Calculated properties

With DFT (LDA), we obtain for InGaN2 (space group Pna21) a least principal strain coefficient in a field along the polar axis of -2.9 pC/N, a largest coupling of a shear thickness vibration of 4.7 %, a largest transverse coefficient e31,f of a clamped film of 0.97 C/m² and a largest harvesting figure e31,f²/ε of 8.0 GPa.